DFT results

We ran r²SCAN+rVV10 on La4GaTe3 (P2/c) and found that its density of states at the Fermi level with spin-orbit coupling is 0.38 per eV per atom.
We ran r²SCAN+rVV10 on Sn4AsTe2Se (P2/m) and found that its density of states at the Fermi level with spin-orbit coupling is 0.34 per eV per atom.
We ran r²SCAN on Sc6Ru5Sb (Immm) and found that its density of states at the Fermi level with spin-orbit coupling is 0.33 per eV per atom.
When Sc4Te3Se (Cmmm) is calculated with r²SCAN, the density of states at the Fermi level with spin-orbit coupling is 0.62 per eV per atom.
We ran r²SCAN on LaPt2Al2 (I4/mmm) and found that its density of states at the Fermi level with spin-orbit coupling is 0.61 per eV per atom and its cohesive energy with SOC is 5.46 eV/atom.
We ran r²SCAN on Ba2Pt3Zn (Pmm2) and found that its density of states at the Fermi level with spin-orbit coupling is 0.42 per eV per atom.
When AuTe2I (Pmma) is calculated with r²SCAN+rVV10, the density of states at the Fermi level with spin-orbit coupling is 0.11 per eV per atom.
When shandite-type Rh3Sn2S2 is calculated with r²SCAN, the density of states at the Fermi level with spin-orbit coupling is 0.54 per eV per atom.
When Bi2CoSbO8 (Cmmm) is calculated with r²SCAN+U, the density of states at the Fermi level with spin-orbit coupling is 0.13 per eV per atom.
We ran r²SCAN on Y3Ir2 (R-3) and found that its density of states at the Fermi level with spin-orbit coupling is 0.59 per eV per atom and its cohesive energy with SOC is 5.81 eV/atom.
We ran r²SCAN on LaIrAuSn2 (P2_1/m) and found that its density of states at the Fermi level with spin-orbit coupling is 0.49 per eV per atom.
When Ba3Au2In9 (Immm) is calculated with r²SCAN, the density of states at the Fermi level with spin-orbit coupling is 0.40 per eV per atom.
When Ca3Pt4Ga2 (C2/m) is calculated with r²SCAN, the density of states at the Fermi level with spin-orbit coupling is 0.40 per eV per atom.
When Y2RhSn4 (Amm2) is calculated with r²SCAN, the density of states at the Fermi level with spin-orbit coupling is 0.46 per eV per atom.
We ran r²SCAN on Hf3Ti3Ge2Si (P-62m) and found that its density of states at the Fermi level with spin-orbit coupling is 0.47 per eV per atom.
When PdAu2Sn3 (R-3c) is calculated with r²SCAN, the density of states at the Fermi level with spin-orbit coupling is 0.33 per eV per atom.
We ran r²SCAN on AgIrO4 (P-1) and found that its density of states at the Fermi level with spin-orbit coupling is 0.29 per eV per atom.
We ran r²SCAN+rVV10 on La7BiSb2N2 (I4/mmm) and found that its density of states at the Fermi level with spin-orbit coupling is 0.85 per eV per atom.
When Ni9CuSb2 (P4/mmm) is calculated with r²SCAN, the density of states at the Fermi level with spin-orbit coupling is 0.40 per eV per atom.
We ran r²SCAN on Hf4W2C3P3 (C2/c) and found that its density of states at the Fermi level with spin-orbit coupling is 0.26 per eV per atom and its cohesive energy with SOC is 6.92 eV/atom.
We ran r²SCAN on TaNbNi14 (P4/mmm) and found that its density of states at the Fermi level with spin-orbit coupling is 0.76 per eV per atom and its cohesive energy with SOC is 4.99 eV/atom.
We ran r²SCAN on DyPt3B (P4mm) and found that its density of states at the Fermi level with spin-orbit coupling is 0.15 per eV per atom.
We ran r²SCAN on SrPtCu2 (Pmmn) and found that its density of states at the Fermi level with spin-orbit coupling is 0.33 per eV per atom.
We ran r²SCAN+rVV10 on HgScTc2O8 (P-3m1) and found that its density of states at the Fermi level with spin-orbit coupling is 0.40 per eV per atom.